Calculated properties

r2SCAN+rVV10 run on single-layer WSSe (S side down) contacted by VTe2 finished: unrelaxed work of separation = 0.286 J/m², spacing = 3.537 Å, work function of the contact = 4.829 eV, change of vacuum level on adding the sheet = -0.648 eV
r2SCAN+rVV10 run on single-layer MoSi2N4 contacted by In(001) finished: unrelaxed work of separation = 0.294 J/m², spacing = 3.54 Å, work function of the contact = 4.05 eV, change of vacuum level on adding the sheet = -0.290 eV
r2SCAN+rVV10 run on single-layer GaSe contacted by Al(111) finished: unrelaxed work of separation = 0.310 J/m², spacing = 3.40 Å, work function of the contact = 4.07 eV
r2SCAN+rVV10 run on single-layer BiOCl contacted by RuO2(110) (remark: the sheet didn't stay whole) finished: unrelaxed work of separation = 0.540 J/m², spacing = 1.89 Å, work function of the contact = 5.49 eV, change of vacuum level on adding the sheet = -0.322 eV
r2SCAN+rVV10 run on monolayer ZrS2 on TiTe2 finished: unrelaxed work of separation = 0.267 J/m², spacing = 3.374 Å, work function of the contact = 5.018 eV, change of vacuum level on adding the sheet = 0.325 eV
r2SCAN+rVV10 run on single-layer MoS2 contacted by Ir(110) finished: unrelaxed work of separation = 1.94 J/m², spacing = 2.15 Å, work function of the contact = 4.88 eV
r2SCAN+rVV10 run on single-layer HfSe2 contacted by graphite finished: unrelaxed work of separation = 0.289 J/m², spacing = 3.55 Å, work function of the contact = 4.31 eV, change of vacuum level on adding the sheet = 0.675 eV
r2SCAN+rVV10 run on monolayer ZrSe2 on TaS2 finished: unrelaxed work of separation = 0.267 J/m², spacing = 3.31 Å, work function of the contact = 6.13 eV, change of vacuum level on adding the sheet = -0.179 eV
r2SCAN+rVV10 run on single-layer α-In2Se3 (tetrahedral In down) contacted by Sc(10-10) (remark: the sheet didn't stay whole) finished: unrelaxed work of separation = 7.42 J/m², spacing = 0.509 Å, work function of the contact = 3.67 eV, change of vacuum level on adding the sheet = 1.63 eV
r2SCAN+rVV10 run on monolayer HfSe2 on Tl(0001) finished: unrelaxed work of separation = 0.536 J/m², spacing = 3.01 Å, work function of the contact = 3.58 eV, change of vacuum level on adding the sheet = 1.27 eV
r2SCAN+rVV10 run on single-layer Sb2Te3 contacted by Tl(0001) finished: unrelaxed work of separation = 0.518 J/m², spacing = 2.998 Å, work function of the contact = 3.632 eV
r2SCAN+rVV10 run on single-layer MoSSe (Se side down) contacted by Mg(0001) finished: unrelaxed work of separation = 0.504 J/m², spacing = 2.80 Å, work function of the contact = 3.85 eV, change of vacuum level on adding the sheet = 1.09 eV
r2SCAN+rVV10 run on monolayer ZrSe2 on Ag(100) finished: unrelaxed work of separation = 0.853 J/m², spacing = 2.535 Å, work function of the contact = 4.336 eV
r2SCAN+rVV10 run on single-layer MoTe2 contacted by 1T-TaS2 finished: unrelaxed work of separation = 0.319 J/m², spacing = 3.47 Å, work function of the contact = 5.19 eV, change of vacuum level on adding the sheet = -0.322 eV
r2SCAN+rVV10 run on monolayer MoS2 on Cu(111) finished: unrelaxed work of separation = 1.03 J/m², spacing = 2.31 Å, work function of the contact = 4.92 eV, change of vacuum level on adding the sheet = -0.204 eV
r2SCAN+rVV10 run on single-layer MoSe2 contacted by Bi(0001) finished: unrelaxed work of separation = 0.291 J/m², spacing = 3.33 Å, work function of the contact = 4.04 eV, change of vacuum level on adding the sheet = 0.0576 eV
r2SCAN+rVV10 run on single-layer SnS2 contacted by MoSi2(110) (remark: the sheet didn't stay whole) finished: unrelaxed work of separation = 2.20 J/m², spacing = 2.36 Å, work function of the contact = 4.11 eV, change of vacuum level on adding the sheet = 1.07 eV
r2SCAN+rVV10 run on single-layer MoTe2 contacted by TiN(100) finished: unrelaxed work of separation = 0.812 J/m², spacing = 3.04 Å, work function of the contact = 2.86 eV, change of vacuum level on adding the sheet = 1.02 eV
r2SCAN+rVV10 run on monolayer Sb2Te3 on Sn(101) finished: unrelaxed work of separation = 0.435 J/m², spacing = 2.87 Å, work function of the contact = 4.38 eV, change of vacuum level on adding the sheet = 0.0140 eV
r2SCAN+rVV10 run on monolayer InSe on Cr(100) (remark: the sheet didn't stay whole) finished: unrelaxed work of separation = 4.98 J/m², work function of the contact = 4.16 eV, change of vacuum level on adding the sheet = 1.19 eV